Calculated properties

Compound; Space group; Method; Result
antiperovskite AsMg3N; -; vdW-DF; "conventional cell volume 79.62 Å³; number of atoms in the cell 5; volume per atom 15.92 Å³"
iron niobium sulfide FeNb2S6; #12; r²SCAN+rVV10; "conventional cell volume 346.1 Å³; number of formula units Z 2; volume per atom 19.23 Å³"
potassium lanthanum tin oxide KLaSn2O6; #123; GGA-PBEsol; conventional cell volume (Z = 1) 134.0 Å³
L12 MnPt3; Pm-3m; GGA-PBE; conventional cell volume (4 atoms) 60.48 Å³
titanium ruthenium oxide TiRuO4; #65; GGA-PBE; "conventional cell volume 129.5 Å³; number of atoms in the cell 12"
Pb2SeTe; #26; GFN1-xTB (tight binding); conventional cell volume (8 atoms) 233.4 Å³
Nb-Ru-In compound NbRu2In; #225; PET-OMat-S (machine-learned potential); conventional cell volume (Z = 4) 260.8 Å³
Ag2BeGeO4; #82; SevenNet-0 (machine-learned potential); "conventional cell volume 195.3 Å³; number of formula units Z 2; volume per atom 12.21 Å³"
Au-Cu-Sn compound AuCuSn2; #44; GGA-PBEsol; "conventional cell volume (16 atoms) 326.8 Å³; volume per atom 20.42 Å³"
Ag-Cu compound Ag5Cu; #123; PET-OMat-S (machine-learned potential); conventional cell volume (6 atoms) 100.9 Å³
SnGe2S5Te; P1; DFT-LDA; "conventional cell volume 189.5 Å³; number of formula units Z 1"
Sc2Hf2ZrCoNi4Sn5; C2; r2SCAN meta-GGA; "conventional cell volume 574.2 Å³; number of formula units Z 2; volume per atom 19.14 Å³"